Compound  Symmetry  System  Functional  Remark  Result
cubic ZnTe(110)/tetragonal CuGaTe2(110) interface  -  -  r2SCAN+rVV10 with HSE06 band edges  this method missed its lab check  conduction-band offset (ZnTe minus CuGaTe2) 0.43 eV
SrIn6  P4/nbm  -  r2SCAN  -  ⟨q_Bader⟩(Sr) 1.37 e; ⟨q_Bader⟩(In) -0.23 e
monoclinic PdNi3Hf3As4  Pm  -  r2SCAN  -  ρλ along the worst axis 237 ×10⁻¹⁶ Ω m²
orthorhombic BiSrO2Cl  Cmcm  holes  r2SCAN with spin–orbit coupling  -  absolute Seebeck coefficient S(T = 600 K) at doping level N = 1e+18 cm⁻³ 742 μV K⁻¹; absolute Seebeck coefficient S(T = 600 K) at doping level N = 1e+19 cm⁻³ 543 μV K⁻¹; absolute Seebeck coefficient S(T = 600 K) at doping level N = 1e+20 cm⁻³ 345 μV K⁻¹; absolute Seebeck coefficient S(T = 600 K) at doping level N = 1e+21 cm⁻³ 145 μV K⁻¹
orthorhombic Nb3N5  Cmcm  -  PBE0+SOC  -  calculated band-gap energy 2.4 eV
trigonal Fe4MoTa  P-3m1  ε_biax = +2.4% in the (0001) plane  MACE-MPA-0 (machine-learned potential)  -  energy difference ΔE with respect to the unstrained lattice 12.48 meV atom⁻¹; mean in-plane stress (negative in compression) 6.242 GPa
monoclinic MoWMgN4  P2/m  temperature: 300, mass of: W, mass: 96.0  Boltzmann equation in r2SCAN, with W's mass set to 96  -  orientation-averaged phonon thermal conductivity at 300 K from the Boltzmann transport equation using r²SCAN and a modified mass for one element 74.75 W/m·K; lattice thermal conductivity along the most conductive direction at 300 K (BTE, r2SCAN, atomic mass of one element changed) 97.35 W/m·K; κ_lat along the lowest-conductivity axis (T = 300 K, BTE, r²SCAN, mass of one atomic species changed) 37.64 W/m·K; ratio of maximum to minimum directional lattice thermal conductivity at 300 K from the Boltzmann transport equation with r2SCAN and an altered atomic mass for one element 2.59; isotopically pure average lattice thermal conductivity at 300 K (r2SCAN, BTE, one element's mass changed) 87.39 W/m·K; average frequency-normalised phonon broadening at 300 K from Boltzmann transport in r2SCAN with a modified mass for one element 0.37 %
tetragonal Rh2YCa  P4/mmm  -  r2SCAN  -  unscreened Drude ħω_p 5.76 eV; unscreened plasma energy (minimum over polarisation directions) 5.62 eV; position of the lowest plasmon resonance 10.36 eV; −ε1/ε2 at 633 nm 0.57; solar absorptance αs (opaque) 38 %; light transmittance τv of a 10 nm layer 42 %